{"compound": "K2MnS2", "space_group": "Ibam", "method": "r²SCAN", "magnetic transition temperature (MFA) [K]": 863, "Curie–Weiss temperature [K]": -891}